DFT results

1. cubic AuGa₁₂Sc₄ (space group Im3̄m): DFT (r2SCAN) volume of the conventional unit cell (34 atoms) 589.2 Å³
2. orthorhombic C₄N₃Na₄P (space group Fmm2): DFT (PBEsol) volume of the conventional unit cell (48 atoms) 847.7 Å³, volume per atom 17.66 Å³
3. hexagonal SiTi₂ (space group P6₃/mmc): DFT-LDA volume of the conventional unit cell (6 atoms) 85.62 Å³
4. orthorhombic La₂SiTe₃Th (space group P2₁2₁2₁): r2SCAN+rVV10 volume of the conventional unit cell (Z = 4) 842.2 Å³
5. monoclinic GaIn₅Se₃Te₃ (space group Cm): r2SCAN+D3(BJ) volume of the conventional unit cell (24 atoms) 767.0 Å³
6. Zr3N (space group Cmme): DFT (r2SCAN) volume of the conventional unit cell 577.9 Å³, number of formula units Z 8
7. monoclinic IrS₂Se₃Y₆ (space group C2/m): DFT (r2SCAN) volume of the conventional unit cell (24 atoms) 559.7 Å³
8. tetragonal BrFeLaNb₂O₇ (space group P4/mmm): DFT (r2SCAN) volume of the conventional unit cell (Z = 1) 180.4 Å³
9. cubic AlAsO₄ (space group Fd3̄m): DFT (r2SCAN) volume of the conventional unit cell 500.5 Å³, number of atoms in the cell 48, volume per atom 10.43 Å³
10. orthorhombic AuCuNiSe (space group Immm): r2SCAN+rVV10 volume of the conventional unit cell (32 atoms) 495.0 Å³
11. tetragonal CdHgP₄Si₂ (space group I4̄): PET-OMat-S (machine-learned potential) volume of the conventional unit cell 347.0 Å³, number of formula units Z 2
12. orthorhombic Cu₃Pd₄Pt (space group Immm): DFT (r2SCAN) volume of the conventional unit cell (16 atoms) 219.8 Å³
13. triclinic CCaO₃ (space group P1̄): DFT (r2SCAN) volume of the conventional unit cell (Z = 2) 119.9 Å³, volume per atom 11.99 Å³
14. hexagonal Br₂Pb (space group P6̄2m): r2SCAN+rVV10 volume of the conventional unit cell (Z = 3) 261.4 Å³
15. NiPd7In2Al2 (space group Pm): r2SCAN+rVV10 volume of the conventional unit cell 179.6 Å³, number of formula units Z 1
16. tetragonal AlAsIn₂Sb₂ (space group I4̄m2): DFT (r2SCAN) volume of the conventional unit cell 371.8 Å³, number of formula units Z 2
17. tetragonal AlRu₃TaZn (space group I4/mmm): DFT (PBEsol) volume of the conventional unit cell 336.4 Å³, number of formula units Z 4
18. hexagonal HfMo₂S₈W (space group P6̄m2): rev-vdW-DF2 volume of the conventional unit cell (12 atoms) 227.1 Å³
19. h-GaTe: DFT (r2SCAN) volume of the conventional unit cell (Z = 4) 254.2 Å³, volume per atom 31.77 Å³
20. SrSi2O5 (space group P-1): r2SCAN+rVV10 volume of the conventional unit cell (32 atoms) 351.4 Å³
21. monoclinic Cr₅Mo (space group C2/m): DFT (r2SCAN) volume of the conventional unit cell 145.4 Å³, number of atoms in the cell 12
22. orthorhombic Al₂GaSb₃ (space group Imm2): TM volume of the conventional unit cell (12 atoms) 344.6 Å³
23. cubic CuInLaSr (space group F4̄3m): r2SCAN+SOC volume of the conventional unit cell (Z = 4) 464.6 Å³, volume per atom 29.04 Å³
24. triclinic Ag₉F₁₄O₂ (space group P1): r2SCAN+rVV10 volume of the conventional unit cell 342.0 Å³, number of atoms in the cell 25